When HgGaCl₃ (P2₁) is calculated with r²SCAN+rVV10, the elastic constant (C11) is 55.2 GPa, the elastic constant (C12) is 10.3 GPa, the elastic constant (C13) is 12.5 GPa, the elastic constant (C22) is 20.9 GPa, the elastic constant (C23) is 5.0 GPa and the elastic constant (C33) is 27.8 GPa.